r²SCAN+rVV10 gives PdN4H12I8 [P21/m, No. 11] a cell volume per atom of 20 Å3/atom.
r²SCAN predicts that L10 MnGa has a cell volume per atom of 14 Å3/atom.